compound  space group  theory  remark  result
Tb3Fe5O12  Ia-3d  LAK  -  unit cell volume (Z = 8) 1952 Å³
Ag2Au  Cmcm  r2SCAN+D4  -  volume of the unit cell 414.0 Å³; number of atoms in the cell 24
CeTeCl  P4/nmm  DFT-r2SCAN  -  unit cell volume (6 atoms) 168.3 Å³
NbV5Ni4Si2  Imma  DFT-r2SCAN  -  unit cell volume 612.0 Å³; number of formula units Z 4; volume per atom 12.75 Å³
Sr2Bi2Sn3I10  R3m  r2SCAN+rVV10  -  unit cell volume (hexagonal axes) 2122 Å³; number of atoms in the cell 51; volume per atom 41.61 Å³
In8Bi2AsP3  Pm  r2SCAN+rVV10  -  unit cell volume 346.0 Å³; number of formula units Z 1; volume per atom 24.71 Å³
Ga3NAs2  I-4m2  DFT-PBEsol  -  unit-cell volume (12 atoms) 220.0 Å³
RuFe2Pd  P4/mmm  DFT-PBE  doubtful  volume of the conventional unit cell 55.02 Å³; number of formula units Z 1